Calculated properties

Compound & Symmetry & Theory & Band gap pressure coefficient [meV/GPa] & Calculated volume deformation potential of the band gap a_V [eV] & Calculated volume deformation potential of the minimum direct band gap [eV] & Slope of ln(magnetic moment) vs. ln(volume) & Bulk modulus of elasticity [GPa] \\
\hline
NaEu(C2O4)(SO3)·3H2O & P-1 & r2SCAN+rVV10 & 40.1 & -1.47 & -1.58 & 0.28 & 36.6 \\